Computed values

DFT (PBEsol) run on Y4PtCu3 (Pmm2) finished: cell volume (8 atoms) = 168.1 Å³, volume per atom = 21.01 Å³
r2SCAN meta-GGA run on cubic Ga12PdU4 (Im-3m) finished: cell volume = 639.5 Å³, number of atoms in the cell = 34
r2SCAN+SOC run on MoC (Cmcm) finished: cell volume = 90.02 Å³, number of formula units Z = 4
DFT (PBEsol) run on YRhPdZn (F-43m) finished: unit cell volume (Z = 4) = 264.8 Å³, volume per atom = 16.55 Å³
r2SCAN+rVV10 run on triclinic Ag8GeTe6 (P1) finished: unit-cell volume = 390.0 Å³, number of atoms in the cell = 15
DFT (PBEsol) run on trigonal ZnHg3S2Te2 (P3m1) finished: unit cell volume = 226.1 Å³, number of formula units Z = 1, volume per atom = 28.27 Å³
r2SCAN meta-GGA run on trigonal K3Nb3O12B2 (P31m) finished: unit-cell volume = 265.2 Å³, number of atoms in the cell = 20, volume per atom = 13.26 Å³
r2SCAN meta-GGA run on tetragonal Be2GeSiN4 (I-4) finished: volume of the unit cell (16 atoms) = 140.5 Å³
EAM (force field) run on Ni3PtPd2Au2 (Fmm2) finished: unit cell volume (Z = 4) = 447.7 Å³
PBEsol+D3(BJ) run on orthorhombic AlGaSbAs (Pmm2) finished: cell volume = 100.3 Å³, number of formula units Z = 1
r2SCAN meta-GGA run on rhombohedral Co8Mn4NbTa3Sb8 (R3m) finished: cell volume (hexagonal axes, 72 atoms) = 1230 Å³
BEEF-vdW run on tetragonal AlInCuLiTe4 (I-4) finished: volume of the conventional unit cell (Z = 2) = 500.5 Å³
MACE-MPA-0 (machine-learned potential) run on rhombohedral AlGaSc2O6 (R3) finished: conventional cell volume (hexagonal axes, 30 atoms) = 315.2 Å³
r2SCAN meta-GGA run on trigonal Lu2S2Te (P-3m1) finished: volume of the conventional unit cell = 126.2 Å³, number of atoms in the cell = 5
SevenNet-l3i5 (machine-learned potential) run on trigonal ZnCdTe2 (P3m1) finished: volume of the unit cell = 132.1 Å³, number of formula units Z = 1
MACE-MPA-0+D3(BJ) (machine-learned potential) run on tetragonal Ge2CO2 (I-4m2) finished: unit-cell volume (10 atoms) = 124.4 Å³
r2SCAN+rVV10 run on rhombohedral B3AsSe2 (R3m) finished: cell volume (hexagonal axes, 18 atoms) = 276.5 Å³
r2SCAN meta-GGA run on monoclinic Ga2CdHf (C2/m) finished: volume of the conventional unit cell (Z = 2) = 143.3 Å³
r2SCAN meta-GGA run on Li9Sm3Tl4 (C2) finished: cell volume V = 687.4 Å³, number of atoms in the cell = 32
HSE06+D3(BJ) run on trigonal MoW3S2Se6 (P3m1) finished: volume of the unit cell (12 atoms) = 220.1 Å³
SOGGA run on orthorhombic Zn4Mg6AuCu (Imm2) finished: volume of the conventional unit cell (24 atoms) = 401.7 Å³
HSE06 hybrid DFT run on rhombohedral Ga3Co4Mn (R-3m) (remark: doubtful) finished: unit cell volume (hexagonal axes) = 320.4 Å³, number of formula units Z = 3
DFT (PBEsol) run on hexagonal Al2Mo (P6/mmm) finished: unit-cell volume (Z = 1) = 44.65 Å³
SevenNet-l3i5 (machine-learned potential) run on orthorhombic FeCoB2 (Amm2) finished: cell volume (8 atoms) = 62.96 Å³, volume per atom = 7.871 Å³